Simulation summary

* cubic Ca₃Fe₂O₁₂Si₃ (Ia-3d, No. 230): rVV10 conventional cell volume 1810 Å³, number of atoms in the cell 160